Simulation summary

Task: estimate the r²SCAN result for the 119Sn Mössbauer effect in NSnY₂ (space group R-3m).
Answer: δ(Sn) relative to CaSnO₃ or SnO₂ 2.19 mm/s, ΔE_Q(Sn) 3.01 mm/s, V_zz at the Sn nucleus -36.3 ×10²¹ V/m² and EFG asymmetry parameter η at the Sn site 0.00

Q: What does r²SCAN give for Co₃Sc₄ (space group R-3m)?
A: The magnetization M is 0.00 μ_B/atom.

Task: estimate the r2SCAN+SOC result for electron carriers in CdMgTe₄Zn₂ (space group I-42m).
Answer: (PF/τ)_max (300 K) 3.4 ×10¹⁰ W/(m K² s), (PF/τ)_max (600 K) 13 ×10¹⁰ W/(m K² s) and (PF/τ)_max (900 K) 28 ×10¹⁰ W/(m K² s)

Task: estimate the HSE result for a Ta-site vacancy (VTa) in CuRb₂Se₄Ta (space group Fddd) (remark: further charges may be stable).
Answer: transition level ε(+1/0) measured from the VBM 1.26 eV, donor ionization energy (+1/0) 1.65 eV, acceptor ionization energy (0/−1) 1.53 eV and transition level ε(0/−1) measured down from the CBM 1.38 eV

Q: What does HSE give for a Cu₃Pt₄W(100) slab (space group I4/mmm) (film thickness 3.9 Å)?
A: The vacuum work function is 5.14 eV.

Q: What does r²SCAN give for Ga₃Zr₄ (space group P6/mmm)?
A: The unscreened intraband plasma energy is 4.09 eV, the smallest eigenvalue of the unscreened plasma frequency tensor is 3.29 eV, the lowest plasmon frequency is 16.23 eV, the solar absorptivity of the opaque material is 41 %, the luminous transmittance of a 10 nm thick film is 19 % and the hyperbolic window width is 0.00 eV.

Q: What does DFT-LDA give for As₂CaCrNi (space group I-4m2) (120° spin-spiral state)?
A: The magnetization M is 0.00 μ_B/atom.

Task: estimate the r2SCAN+SOC result for As₂Ba₂Mg₂O (space group C2/m).
Answer: intrinsic carrier density at 900 K 8e+15 cm^-3

Q: What does r2SCAN+rVV10 give for amorphous Ti90Si10 oxide (remark: a learned potential made the glass)?
A: The ε_∞ is 5.18 and the static dielectric constant κ is 26.3.

Task: estimate the GGA-PBEsol result for distrontium stannate (space group Cmce) ((100)-plane biaxial strain: -3%).
Answer: lowest optical phonon frequency at Γ (imaginary shown as negative) -62.15 cm-1

Q: What does r²SCAN give for As₂GdMn₂O₂Pu (space group P4mm)?
A: The solar absorptivity of the opaque material is 67 %, the luminous transmittance of a 10 nm thick film is 42 % and the average interband contribution to Im(ε) in the 800–2500 nm range is 3.7.

Task: estimate the r2SCAN+rVV10 result for SbSe₄Tl₅ (space group C2/m).
Answer: theoretical E_g^dir 0.32 eV and theoretical E_g^SOC 0.17 eV

Task: estimate the r2SCAN+rVV10 with HSE06 band edges result for a S-site vacancy (VS) in tungsten sulfide selenide (space group P-3m1) (under the most favorable growth conditions for the defect).
Answer: E_form (E_F at midgap) 2.22 eV

Task: estimate the r²SCAN result for Ag₂Al₄Sc₃ (space group C2/m).
Answer: E_form -0.43 eV per atom

Task: estimate the r²SCAN result for BaMgNa₂O₈P₂ (space group P-3).
Answer: compression modulus 88 GPa

Task: estimate the r²SCAN result for Ni₄P₄V₅ (space group I4/m).
Answer: plasma frequency ω_p 2.31 eV, square root of the mean-square Fermi velocity 2.01 ×10⁵ m/s, ρλ 19.4 ×10⁻¹⁶ Ω m², ħω_p,min 2.30 eV, maximum plasma energy ħω_p 2.34 eV and ρ × λ (best axis) 18.6 ×10⁻¹⁶ Ω m²

Q: What does GGA-PBEsol give for Rb2SnBr6 (space group I4/m)?
A: The atomic volume is 33.4 Å^3/atom.

Q: What does PBEsol+DMFT give for an IrNi₅(100) slab (space group C2/m) (film thickness 15.0 Å)?
A: The largest lasting magnetic moment of any d shell in the paramagnetic regime is 0.389 Bohr magnetons, the max. d-shell μ_inst is 1.064 Bohr magnetons and the quasiparticle mass enhancement 1/Z is 1.821.

Task: estimate the HISS result for Ga₂S₂Te (space group I4₁md).
Answer: theoretical largest spacing between adjacent energy levels near the Fermi level 3.458 eV and theoretical electronic gap between occupied and empty levels 3.458 eV

Q: What does r2SCAN+U+rVV10 shifted to the HSE06 gap give for Br₈In₃MnNa₃ (space group R-3m)?
A: The long-wavelength refractive index is 1.99, the high-frequency dielectric constant ε_∞ is 3.97, the n at 589 nm is 2.08, the long-wavelength birefringence is 0.094, the birefringence at 589 nm is 0.103 and the Abbe number (ν_d) is 14.

Task: estimate the r2SCAN0 result for Ag₂Ba₂InS₂Se₄Y (space group C2/m).
Answer: theoretical band gap 2.32 eV

Task: estimate the r²SCAN result for InNi₂SbZr₂ (space group I-42d).
Answer: r2SCAN band gap without spin-orbit coupling 0.60 eV

Q: What does HSE give for Cu7Mn11O24 (space group C2/m)?
A: The maximum absolute site-projected moment within Mn spheres is 3.43 Bohr magnetons, the maximum absolute site-projected moment within Cu spheres is 0.74 Bohr magnetons and the maximum absolute site-projected moment within O spheres is 0.15 Bohr magnetons.

Q: What does rSCAN give for Ta2AuAl (space group I4/mmm)?
A: The E_form is -0.25 eV per atom.